First-principles data

1. RbClF2 (R-3m): r²SCAN (remark: doubtful: two programs disagree under PBEsol) c 16.58 angstrom
2. Pb8Te(001) (I4/mmm), d_slab = 10.0 Å: HSEsol calculated bandgap 0.00 eV
3. Hf–Ti–Al–La–O glass (16.8 at.% Hf, 7.7 at.% Ti, 5.3 at.% Al, 5.3 at.% La and 64.9 at.% O): r²SCAN (remark: a learned potential made the glass) ε_s 19.514
4. BaMgO2 (Cmcm), Cr on Mg's site: HSE (0/1-) acceptor level above the valence band 4.15 eV, (0/1-) acceptor level below the conduction band 0.54 eV
5. ordered TaGe0.5Si1.5 (P4mm): r²SCAN net spin moment 0.00 Bohr magnetons per atom
6. Cd4ZnSe2Te3 (Imm2): HISS calculated maximum gap around the Fermi energy 1.730 eV, calculated electronic gap between occupied and empty levels 1.730 eV
7. Si–Na–O glass (28.8 at.% Si, 9.1 at.% Na and 62.1 at.% O): r²SCAN+rVV10 (remark: a learned potential made the glass; the cells have voids) κ_min (Cahill-Pohl, 300 K) 0.99 W/m-K, high-temperature minimum thermal conductivity (Cahill model) 1.1 W/m-K, P-wave velocity V_P 5.38 km/s, shear wave velocity 3.27 km/s
8. Cs2NaPuBr6 (Fm-3m): r²SCAN+rVV10 formation energy relative to the convex hull 0.0 meV atom⁻¹, cohesion energy 3.53 eV atom⁻¹, calculated density 4.60 g cm⁻³, E_form (SOC) -1.987 eV atom⁻¹
9. K8PaO6 (R-3): r²SCAN+rVV10 average Bader volume per K atom 29.4 Å³, average Bader volume per Pa atom 16.3 Å³, average Bader volume per O atom 18.3 Å³
10. platinum(IV) sulfide (PtS2) (P-3m1): HSE06+D3, of the electrons alone, at long wavelengths birefringence 1.069, index of refraction 4.072
11. C16H10 (P2_1/c): r²SCAN+rVV10 minimum carbon–hydrogen bond distance d_min 1.08 angstrom, first-neighbor distance r(C–C) 1.22 angstrom
12. EuZrS3 (Pnma), at T = 300 K: r²SCAN lattice thermal conductivity along the a axis within a single 100 nm grain 1.8 W/m-K, lattice thermal conductivity along the b axis within a single 100 nm grain 1.6 W/m-K, c-axis lattice thermal conductivity of a single 100 nm grain 1.5 W/m-K
13. Sr2Mn2OSe2F2 (I4/mmm), spins ferromagnetic: GGA-PBEsol a-axis lattice constant 4.054 angstrom, c 18.64 angstrom, calculated density 5.388 g cm⁻³, mean NN distance 2.375 angstrom
14. Li2CdGeO4 (I-42m), face: (0 0 1): r²SCAN A({001})/A_total from the Wulff construction 15 %
15. Mg4NiZn3 (P4/mmm): r²SCAN average Bader volume per Mg atom 6.1 Å³, average Bader volume per Ni atom 24.7 Å³, average Bader volume per Zn atom 27.2 Å³
16. Tb3Pt2Ga9 (Immm): r²SCAN ε_1 at 633 nm 3.7, imaginary part of the dielectric function at 633 nm 24
17. HfAg (P4/nmm): revPBE+D3 formation energy per atom -0.12 eV atom⁻¹
18. La2SbO5F (P2_1/c): r²SCAN elastic tensor component C46 3.1 GPa
19. thallium lead iodide (TlPbI3) (Cmcm): r²SCAN+rVV10 energy separation ΔE to the next valence band 0.10 eV
20. Sr2CaPd4Bi3 (P-4m2): r²SCAN+rVV10 Drude plasma frequency 3.20 eV, v_F,rms 4.71 ×10⁵ m/s, product of electrical resistivity ρ and carrier mean free path λ 23.2 ×10⁻¹⁶ Ω m², lowest Drude plasma frequency 2.45 eV, max. plasma freq. 3.52 eV, best-axis ρλ 18.7 ×10⁻¹⁶ Ω m²
21. ordered Hf1.5Ti0.5CAs (P3m1): r²SCAN arsenic 4s band centre (filled states only, Fermi level at zero) -11.22 eV, 4p orbital population per As atom (occupied states) 3.8, arsenic 4p band centre (filled states only, Fermi level at zero) -3.20 eV
22. Y3CuGeS7 (P6_3), germanium-on-yttrium antisite defect, optimal growth conditions for forming the defect: r²SCAN with HSE06 band edges formation energy for E_F in the middle of the band gap 0.89 eV
23. LiMnTiO4 (C2/c): r²SCAN+U Weiss temperature θ_W -51 K
24. SrMgSn (P4/nmm): r²SCAN ε_2 at 0.5 eV excluding the intraband (Drude) term 2.6, ε_2 at 0.75 eV excluding the intraband (Drude) term 2.8, ε_2 at 1 eV excluding the intraband (Drude) term 2.8, ε_2 at 1.25 eV excluding the intraband (Drude) term 3.5, ε_2 at 1.5 eV excluding the intraband (Drude) term 5.7, ε_2 at 2 eV excluding the intraband (Drude) term 21